Simulation summary

When Hf₂InTc in Fm-3m (partner: Mg(0001)) is calculated with r2SCAN+rVV10, the work of adhesion to Mg(0001) by r2SCAN+rVV10 is 1.71 J/m², the wetting ratio with Mg(0001) by r2SCAN+rVV10 is 1.209 and the energy of the interface with Mg(0001) by r2SCAN+rVV10 is 0.88 J/m².